{"compound": "LiCuS", "space_group": "F-43m", "method": "r²SCAN", "conventional cell volume [Å³]": 169.2, "number of atoms in the cell": 12}
{"compound": "trigonal HgZnS₂", "space_group": "No. 156", "method": "GGA-PBE", "volume of the conventional unit cell (4 atoms) [Å³]": 94.04}
{"compound": "tetragonal Y₃Au₂Ga", "space_group": "No. 123", "method": "HSE12s", "unit cell volume [Å³]": 139.6, "number of atoms in the cell": 6, "volume per atom [Å³]": 23.26}
{"compound": "orthorhombic VWCN", "space_group": "No. 38", "method": "HISS", "unit cell volume [Å³]": 148.3, "number of formula units Z": 4}